Y$_{4}$Ga$_{12}$Ge (Im-3m); DFT-r2SCAN; 4d orbital population per Y atom (occupied states) 2.2; E$_{F}$-referenced center of mass of the occupied Y 4d partial DOS -2.64 eV; 4s orbital population per Ga atom (occupied states) 1.1; E$_{F}$-referenced center of mass of the occupied Ga 4s partial DOS -6.21 eV; 4p orbital population per Ga atom (occupied states) 2.0; E$_{F}$-referenced center of mass of the occupied Ga 4p partial DOS -3.60 eV